Compound & Symmetry & Method & Result \\
\hline
tetragonal AgAu5 & P4/mmm, #123 & r²SCAN & ⟨ε_2^inter⟩ (800–2500 nm) 5.5 \\
SiAsPo3 & R-3 & r2SCAN+rVV10 & electric field gradient V_zz at As 3.13 ×10²¹ V/m²; η of the EFG at As 0.00; As NQCC (absolute value) 23.5 MHz; highest pure quadrupole resonance frequency of arsenic 11.8 MHz; electric field gradient V_zz at Si -2.96 ×10²¹ V/m²; η of the EFG at Si 0.00 \\